Computed values

PdAl<sub>2</sub> intermetallic (#225); DFT-r2SCAN; volume of the conventional unit cell: 205.5 Å³; number of formula units Z: 4
Ga7As4Sb3 (R3); DFT (LDA); volume of the conventional unit cell (hexagonal axes, Z = 3): 1040 Å³
cesium barium europium iodide Cs<sub>2</sub>BaEuI<sub>6</sub> (#143); DFT-PBE; volume of the conventional unit cell (Z = 2): 1225 Å³
Al2PSb (R3m); DFT (LDA); volume of the conventional unit cell (hexagonal axes, 12 atoms): 287.7 Å³
Mg4CdS5 (I-4m2); DFT-r2SCAN; volume of the conventional unit cell: 464.1 Å³; number of formula units Z: 2; volume per atom: 23.20 Å³
Ti2CuZn5 (I4/mmm); DFT-r2SCAN; volume of the conventional unit cell: 227.4 Å³; number of atoms in the cell: 16
zinc-blende InP (F-43m); SCAN; volume of the conventional unit cell (Z = 4): 203.9 Å³; volume per atom: 25.49 Å³
Mn (manganese) (#194); DFT-PBEsol; volume of the conventional unit cell: 41.27 Å³; number of atoms in the cell: 4; volume per atom: 10.32 Å³
cobalt nickel aluminum silicide CoNiAlSi<sub>2</sub> (#8); SevenNet-0 (machine-learned potential); volume of the conventional unit cell: 126.8 Å³; number of formula units Z: 2
P<sub>2</sub>O<sub>2</sub>Te (#33); r2SCAN+rVV10; volume of the conventional unit cell: 812.8 Å³; number of atoms in the cell: 40; volume per atom: 20.32 Å³
C14 zirconium dialuminide; DFT-PBE; volume of the conventional unit cell (Z = 4): 212.9 Å³
rocksalt calcium selenide; HSE06+D3; volume of the conventional unit cell (8 atoms): 198.7 Å³
NbIrPb (F-43m); WC; volume of the conventional unit cell (Z = 4): 244.9 Å³; volume per atom: 20.41 Å³
TiPtAu<sub>2</sub> intermetallic (#123); DFT-r2SCAN; volume of the conventional unit cell: 65.99 Å³; number of atoms in the cell: 4
gallium tin telluride Ga<sub>2</sub>SnTe<sub>4</sub> (#85); r2SCAN+rVV10; volume of the conventional unit cell (Z = 2): 438.3 Å³
Sn3SeTe2 (C2/m); r2SCAN+SOC; volume of the conventional unit cell: 366.5 Å³; number of atoms in the cell: 12
ZnC<sub>4</sub>H<sub>4</sub>Se<sub>4</sub> (#5); DFT-r2SCAN; volume of the conventional unit cell: 489.4 Å³; number of formula units Z: 2
AlB2-type niobium diboride; r2SCAN+rVV10; volume of the conventional unit cell: 27.60 Å³; number of formula units Z: 1
CsCl-type CuTi; DFT (LDA); volume of the conventional unit cell (2 atoms): 27.04 Å³; volume per atom: 13.52 Å³
HfTi4W (Cmmm); DFT-PBEsol; volume of the conventional unit cell: 207.9 Å³; number of atoms in the cell: 12
zirconium niobium tungsten nitride ZrNbWN<sub>5</sub> (#12); DFT-r2SCAN; volume of the conventional unit cell (Z = 4): 420.2 Å³
HfNi2ZnAl4 (I4/mmm); DFT-r2SCAN; volume of the conventional unit cell (16 atoms): 227.0 Å³
Cu<sub>5</sub>Sn intermetallic (#187); DFT-PBEsol; volume of the conventional unit cell: 83.40 Å³; number of atoms in the cell: 6; volume per atom: 13.90 Å³
titanium tantalum antimonide TiTaSb (#139); DFT-r2SCAN; volume of the conventional unit cell (12 atoms): 232.3 Å³
gallium aluminum telluride GaAlTe<sub>3</sub> (#155); DFT-PBEsol; volume of the conventional unit cell (hexagonal axes, Z = 6): 806.7 Å³
InSbO4 (P-4m2); DFT-PBEsol; volume of the conventional unit cell: 68.38 Å³; number of formula units Z: 1
HfPt2Al (Fm-3m); DFT-PBEsol; volume of the conventional unit cell (16 atoms): 261.3 Å³; volume per atom: 16.33 Å³
Zn<sub>3</sub>Mg<sub>2</sub>S<sub>2</sub>Se<sub>3</sub> (#160); PET-OMAD-S (machine-learned potential); volume of the conventional unit cell (hexagonal axes): 673.2 Å³; number of atoms in the cell: 30
LiAg2La3O6 (C2/m); MACE-MPA-0 (machine-learned potential); volume of the conventional unit cell (Z = 2): 467.7 Å³
Sc3InS6 (R3); DFT-r2SCAN; volume of the conventional unit cell (hexagonal axes, Z = 3): 644.1 Å³
PtCu<sub>2</sub>Al intermetallic (#216); r2SCAN+rVV10; volume of the conventional unit cell: 207.3 Å³; number of formula units Z: 4
tantalum vanadium carbide TaVC (#156); DFT-r2SCAN; volume of the conventional unit cell (Z = 1): 37.08 Å³